Computed values

| Crystal | Space group | Functional | Elastic Debye temperature [K] |
|---|---|---|---|
| Y2TiAlC | P4/mmm | PET-OMAD-S (machine-learned potential) | 480.5 |
| Li2ZnSc2Se4S | Cm | GGA-PBEsol | 194.6 |